Simulation summary

r2SCAN+U+rVV10 gives CuCoGeO4 [Imma] a net magnetic moment μ of 0.00 μB per atom.
r2SCAN predicts that AgAl7 [P-1] has an Ag 4d PDOS at EF (states/eV/Ag atom) of 0.091 and an Al 3p PDOS at EF (states/eV/Al atom) of 0.24.
r2SCAN gives Fe2Ni5Ga [Fmmm] a bulk modulus B0 of 197 GPa.
r2SCAN gives CdSeO4·H2O [P2_1/c] an average on-site force constant of Cd of 131 N/m, an average on-site force constant of H of 247 N/m, an average on-site force constant of Se of 935 N/m and an average on-site force constant of O of 317 N/m.
r2SCAN gives La6RhSn2 [P-62m] a density of states within about 0.2 eV of the Fermi energy of 1.302 states/eV per atom.
HSE06 predicts that interstitial C in amorphous AlN (mean over sites) (remark: this method missed its lab check in oxides; a learned potential made the glass) has a vertical transition level (-2 → -1) relative to the valence band maximum of 1.36 eV, an E_CBM − ε_vert(-2→-1) of 2.16 eV, a vertical transition level (-3 → -2) relative to the valence band maximum of 1.50 eV and an E_CBM − ε_vert(-3→-2) of 2.02 eV.
BEEF-vdW predicts that YGa2 [Cmcm] (on the lattice of ScGa2) has a density of states within about 0.2 eV of the Fermi energy of 0.512 states/eV per atom.
r2SCAN+U gives TlPuWO6 [Imma] a magnitude of ms(Pu) with SOC of 2.57 Bohr magnetons and a net spin moment μS from a spin-orbit calculation of 2.84 μB per formula unit.
r2SCAN gives Mn2CoAl [F-43m] an average on-site force constant of Mn of 169 N/m, an average on-site force constant of Co of 164 N/m and an average on-site force constant of Al of 156 N/m.
HSE06 gives HfTaIn4 [P4/mmm] (-2% biaxial strain in the (001) plane) a lowest optical phonon frequency at Γ (imaginary shown as negative) of 62.63 cm-1.
PBEsol predicts that the neutral nickel vacancy (VNi) (site 2 of 3) in PdNi3N [C2/m] (30-atom cell, from the pure elements) has a formation energy of 0.87 eV.
r2SCAN predicts that Fe4Ir2GaSn [P-4m2] (on the lattice of Fe4Ir2GaGe) has an elastic tensor component C13 of 245.1 GPa, an elastic tensor component C33 of 276.0 GPa, an elastic tensor component C44 of 146.2 GPa, a maximum local spin moment of 3.035 Bohr magnetons, a ν_VRH of 0.390 and a polycrystalline longitudinal sound velocity of 5.078 km/s.
r2SCAN gives MnAu5(010) [Pmmn] a specific surface energy of 1.09 J/m2.
PET-MAD-S 1.6 (machine-learned potential) predicts that BaAu4Sb2 [R-3m] (remark: without LO-TO splitting) has an ω_max(Γ) of 128 cm-1.
r2SCAN + spin-orbit coupling predicts that Mn2CoGe [P4/mmm] has a Co orbital magnetic moment (spin quantization axis along c) of 0.061 Bohr magnetons and a mL(Co) with spins along the a direction of 0.055 Bohr magnetons.
r2SCAN+U predicts that Ca2V3O8 [P63] has an energy above the ground-state hull of 129 meV per atom and a mass density of 3.71 g/cm^3.
r2SCAN predicts that ZnSe2O5 [Pbcn] has a Vzz(Zn) of -1.95 ×10²¹ V/m², an asymmetry parameter of the electric field gradient at Zn of 0.20, a magnitude of CQ(Zn) of 5.76 MHz, a max. NQR freq. (Zn) of 1.71 MHz, a Vzz(Se) of -36.8 ×10²¹ V/m² and an asymmetry parameter of the electric field gradient at Se of 0.47.
PBEsol gives SrAlGaS2Se2 [Ama2] a static dielectric constant of 9.7.
r2SCAN+U shifted to the HSE06 gap gives BaCoSbO5 [C2/c] an energy at which direct absorption first reaches 1 per micrometre of 3.18 eV, a calculated excess of the optical onset over the energy gap of 0.24 eV, an energy at which direct absorption first reaches 10 per micrometre of 3.55 eV, an absorption coefficient at 589 nm from direct transitions of 0.00 per μm and an ideal solar cell efficiency for a 0.5 μm thick absorber with direct absorption only of 3.1 %.
r2SCAN predicts that Y2PSe [Pmmn] has a ρλ along the worst axis of 42.7 ×10⁻¹⁶ Ω m².
HSE12 predicts that the (11-20) surface of Ti4SnBiN2 [P-6m2] (8.0 Å film) (remark: doubtful: it includes the strain energy of another functional's geometry) has a specific surface energy of 1.30 J/m2.
r2SCAN predicts that orthorhombic antiperovskite Ca3PN has an energy above the ground-state hull of 0.0 meV per atom, an atomisation energy per atom of 4.13 eV per atom and a mass density of 2.63 g/cm^3.
r2SCAN gives a Mo2B/SiGe(110) Schottky contact an interface energy E_int of 1.34 J/m2.
r2SCAN predicts that LaZn7 [Immm] has an imaginary dielectric function ε2 (interband only) at 0.5 eV of 65, an imaginary dielectric function ε2 (interband only) at 0.75 eV of 66, an imaginary dielectric function ε2 (interband only) at 1 eV of 43, an imaginary dielectric function ε2 (interband only) at 1.25 eV of 29, an imaginary dielectric function ε2 (interband only) at 1.5 eV of 26 and an imaginary dielectric function ε2 (interband only) at 2 eV of 20.
r2SCAN gives NaAlO2 [P4_12_12] a formation energy per atom of -2.81 eV per atom. When NaAlO2 (Pna21) is measured, the formation enthalpy is -273 kcal/mol (298 K).
r2SCAN predicts that Nb2W8Mo [C2/m] has an elastic constant C11 of 494 GPa, an elastic constant C12 of 180 GPa, an elastic constant C13 of 184 GPa, an elastic constant C22 of 497 GPa, an elastic constant C23 of 182 GPa and an elastic constant C33 of 493 GPa.
r2SCAN+rVV10 predicts that the 121Sb Mössbauer parameters of Sb16S3 [R-3m] has a site-averaged isomer shift δIS (rel. to InSb) of -3.28 mm/s.
r2SCAN gives Au2Zn2Al [Cmc2_1] a cell volume per atom of 16.4 Å3/atom.
HSE06 predicts that KLi2MoF6 [C2] has a calculated direct gap Eg^dir of 4.61 eV.
r2SCAN predicts that HgMnS2 [R-3m] has a magnetic transition temperature from mean-field theory (MFT) of 227 K, a ΘCW of 158 K and a magnon bandwidth W of 68 meV.
HSE06 predicts that TiSnWO6 [P21/c] has a calculated direct gap Eg^dir of 2.12 eV.
r2SCAN gives Mg2MoO4(SeO3) [P2_1] (remark: signs depend on the cell's orientation) a linear EO (Pockels) coefficient r22 of 0.16 pm/V and a linear EO (Pockels) coefficient r43 of -0.05 pm/V.